Task: estimate the r2SCAN result for rhombohedral Fe<sub>5</sub>Be<sub>2</sub>Si<sub>3</sub> in R-3m, #166.
Answer: total spin moment 2.27 μB/formula unit

Task: estimate the HSE06 result for orthorhombic HfZr<sub>2</sub>N<sub>4</sub> in Cmcm, #63.
Answer: net magnetic moment 0.00 μB per formula unit

Task: estimate the PBEsol result for scheelite-type thorium orthogermanate.
Answer: magnetic moment 0.00 μB per formula unit

Q: What does r2SCAN give for WIr2 in Cmcm?
A: The magnetic moment is 0.00 μB per formula unit.

Task: estimate the r2SCAN result for triclinic Li<sub>18</sub>Cd<sub>11</sub>In<sub>2</sub>Sn<sub>9</sub>S<sub>39</sub> in P1, #1.
Answer: total magnetic moment per formula unit 0.00 μB

Q: What does r2SCAN+U+rVV10 give for Na2PbVCl6 in R3?
A: The net moment is 3.0 μB/formula unit.

Q: What does r2SCAN+rVV10 give for monoclinic CuNiPtTe<sub>3</sub> in C2/m, #12?
A: The magnetic moment is 0.00 μB per formula unit.

Task: estimate the r2SCAN result for InAlO3 in Pnma.
Answer: net magnetic moment 0.00 μB per formula unit

Task: estimate the r2SCAN result for monoclinic Li<sub>7</sub>Si<sub>2</sub>O<sub>6</sub>(AsO<sub>4</sub>) in C2, #5.
Answer: magnetic moment 0.00 μB per formula unit

Task: estimate the PBEsol result for cubic ZrRuFeAl in F-43m, #216 (remark: another spin order may be lower).
Answer: magnetic moment per formula unit 0.65 μB

Task: estimate the r2SCAN result for tetragonal CaLa<sub>2</sub>Te<sub>4</sub> in I-42d, #122.
Answer: magnetic moment 0.00 μB/formula unit

Task: estimate the HSE06 result for BaCa2(AsO4)2 in R-3m.
Answer: net moment 0.00 μB per formula unit

Q: What does r2SCAN give for orthorhombic PbGaO(BO<sub>3</sub>) in Pnma, #62?
A: The total magnetic moment per formula unit is 0.00 μB.

Task: estimate the r2SCAN result for orthorhombic germanium diarsenide in Pnma, #62.
Answer: net moment 0.00 μB per formula unit

Task: estimate the revPBE result for orthorhombic RuCo<sub>2</sub>Ni in Pmm2, #25 (remark: another spin order may be lower).
Answer: magnetic moment 4.06 μB/formula unit

Task: estimate the r2SCAN+rVV10 result for ZrRhGe in Pnma.
Answer: magnetic moment 0.00 μB/formula unit

Q: What does r2SCANh give for orthorhombic Hg<sub>4</sub>TeS<sub>3</sub> in Pmn2<sub>1</sub>, #31?
A: The total magnetic moment is 0.00 μB/formula unit.

Task: estimate the r2SCAN result for orthorhombic NbVO<sub>5</sub> in Pnma, #62.
Answer: magnetic moment per formula unit 0.00 μB

Task: estimate the r2SCAN+U+rVV10 result for saltonseaite (K<sub>3</sub>NaMnCl<sub>6</sub>) in R-3c, #167.
Answer: net magnetic moment per formula unit 0.00 μB

Q: What does vdW-DF-C09 give for orthorhombic TaCrIrNi in Pmmm, #47?
A: The net magnetic moment per formula unit is 0.10 μB.

Q: What does r2SCAN give for Sc3Mg2ZrSi4 in Cmcm?
A: The total spin moment is 0.00 μB/formula unit.

Q: What does r2SCAN give for tetragonal Ti<sub>5</sub>VSb<sub>2</sub> in P-4m2, #115?
A: The net moment is 0.00 μB/formula unit.

Q: What does optB88-vdW give for Ru2CeSi2 in I4/mmm?
A: The net moment is 0.00 μB/formula unit.

Q: What does r2SCAN+rVV10 give for orthorhombic Zn<sub>4</sub>TeS<sub>3</sub> in Pmn2<sub>1</sub>, #31?
A: The magnetic moment is 0.00 μB per formula unit.